First-principles data

Crystal & Symmetry & Functional & Hole mass m$_h$ at 9 degrees from [10$\bar{1}$] [m₀] & Hole effective mass m$_h$* at 16° from [010] [m₀] & Hole mass m$_h$ at 31 degrees from [1$\bar{1}$1] [m₀] \\
\hline
Cu$_3$(P$_2$O$_7$)$_2$ & P$\bar{1}$ & DFT-r2SCAN & 3.7 & 7.0 & 26 \\